crystal; space group; theory; result
O6 Pd1 Ra2 Zr1; R3m; r²SCAN; "volume of the conventional unit cell (hexagonal axes) 919.2 Å³; number of formula units Z 6; volume per atom 15.32 Å³"
ordered Sn₀.₅Ge₀.₂₅Si₀.₂₅O₂; Cmm2; AM05; volume of the conventional unit cell (24 atoms) 254.3 Å³
Ba3SrZn2As2Sb2; Pm; r2SCAN+SOC; "volume of the conventional unit cell 343.4 Å³; number of atoms in the cell 10"
R8 Sn; R-3; GGA-PBEsol; "volume of the conventional unit cell (hexagonal axes, 24 atoms) 725.1 Å³; volume per atom 30.21 Å³"